When the (111) surface of Mg2(BO3)F (space group Pnma) (ending in Mg over OF) is calculated with r2SCAN, the onset of empty surface states below the bulk CB edge is 1.01 eV and the half the trace of the surface stress tensor (tensile positive) is -0.2 N/m.